Computed values

formula  symmetry  theory  result
tetragonal caustic soda  P4/nmm, no. 129  PBE+D4  unit cell volume 66.42 Å³; number of atoms in the cell 6; volume per atom 11.07 Å³
tetragonal Ga1 Os4 Sn1 W2  P4/mmm, no. 123  GGA-PBEsol  unit cell volume (Z = 1) 120.3 Å³
orthorhombic magnesium telluride  Cmc21, no. 36  LAK  unit cell volume 277.4 Å³; number of formula units Z 4
tetragonal Cu1 Ga1 O1 Te1  P4/nmm, no. 129  BEEF-vdW  unit cell volume 144.7 Å³; number of formula units Z 2